DFT results

formula & symmetry & functional & highest infrared-active longitudinal optical mode frequency [cm-1] \\
\hline
ZnCoGeO4 & #91 & r2SCAN+U and HSE06 & 705 \\
CsLiSO3·2H2O & Cm & DFT-r2SCAN & 3465 \\
Ho3TaO7 & #20 & DFT-r2SCAN & 899 \\
Cu4FeGe2S7 & #5 & r2SCAN and PBEsol+U & 394 \\
BaInTaO5 & #15 & DFT-r2SCAN & 737 \\
MgGe(SO4)3 & #161 & DFT-r2SCAN & 1350 \\
RbLiCrO4 & #159 & DFT-r2SCAN & 993 \\
BaGa2Se2S2 & #66 & r2SCAN and r2SCAN+rVV10 & 366 \\
TlTbSe2 & #166 & r2SCAN and r2SCAN+rVV10 & 199 \\
Ga2Te5 (digallium pentatelluride) & #87 & r2SCAN and r2SCAN+rVV10 & 217 \\
In2Se2S & #109 & r2SCAN and r2SCAN+rVV10 & 359 \\
beta-NiUO4 & - & r2SCAN+U and HSE06 & 781 \\
BaSn2O3 & C2/c & DFT-r2SCAN & 673 \\
WMoTeSe3 & P-6m2 & r2SCAN and r2SCAN+rVV10 & 350 \\
HoAgTe2 & #113 & r2SCAN and r2SCAN+rVV10 & 169 \\
Ga4NbO8 & #12 & r2SCAN and PBEsol+U & 804 \\
orthorhombic perovskite caesium lead chloride & - & r2SCAN and r2SCAN+rVV10 & 221 \\
Ag3MoO3F3 & R3 & DFT-r2SCAN & 862 \\
Ba4SbPO & #107 & r2SCAN and r2SCAN+rVV10 & 310 \\
ZrAsO4 & Cm & DFT-r2SCAN & 990 \\
Ba2Ta2O7 & #12 & DFT-r2SCAN & 939 \\
TlCuZrS3 & #63 & DFT-r2SCAN & 331 \\
LiMn(SO4)(OH) & P21/c & r2SCAN+U and HSE06 & 3590 \\
ZrTiO4 (zirconium titanate) & #88 & DFT-r2SCAN & 839 \\
LaAsP4 & #11 & DFT-r2SCAN & 466 \\
CaCoOS & #186 & r2SCAN and HSE06 & 658 \\
K2Fe2O(AsO4)2 & #62 & r2SCAN+U and HSE06 & 947 \\
CaY2SnO6 & #146 & DFT-r2SCAN & 642 \\
NaClO2·3H2O & #2 & r2SCAN and r2SCAN+rVV10 & 3641 \\
CrI2 (chromous iodide) & #12 & r2SCAN+U+rVV10 and HSE06 & 243 \\
In2BP3O12 & P63/m & DFT-r2SCAN & 1447 \\
SrCu2F8 & #12 & r2SCAN and r2SCAN+rVV10 & 727 \\